DFT results

According to a study of an altermagnet's splitting in HSE06 (with r²SCAN's k-mesh correction), OsNd$_2$NaO$_6$ in P2$_1$/c, No. 14 (remark: from a coarse k-mesh) has a mean altermagnetic splitting in HSE06 of 0.016 eV.
At the a test of r²SCAN's magnetic order (no splitting calculated) level, schafarzikite-type MnSb$_2$O$_4$ shows a mean altermagnetic splitting in HSE06 of 0.000 eV.
At the a test of r²SCAN+U's magnetic order (no splitting calculated) level, OsMnO$_4$ in P2$_1$/c, No. 14 shows a mean altermagnetic splitting in HSE06 of 0.000 eV.
At the a study of an altermagnet's splitting in HSE06 (with r²SCAN's k-mesh correction) level, Fe$_2$LiCsS$_4$ in Cm, No. 8 shows a mean altermagnetic splitting in HSE06 of 0.122 eV.
At the a study of an altermagnet's splitting in HSE06 (with r²SCAN+U's k-mesh correction) level, Cr$_2$CaNaO$_6$ in Pc, No. 7 (remark: from a coarse k-mesh) shows a mean altermagnetic splitting in HSE06 of 0.007 eV.
At the a test of r²SCAN's magnetic order (no splitting calculated) level, Cu2CoGeS4 in I-42m shows a mean altermagnetic splitting in HSE06 of 0.000 eV.
At the a study of an altermagnet's splitting in HSE06 (with r²SCAN's k-mesh correction) level, Cu$_3$RbO$_4$ in P4/mmm, No. 123 shows a mean altermagnetic splitting in HSE06 of 0.098 eV.
According to a test of r²SCAN+U's magnetic order (no splitting calculated), nickel tantalate in P4$_2$/mnm, No. 136 has a mean altermagnetic splitting in HSE06 of 0.000 eV.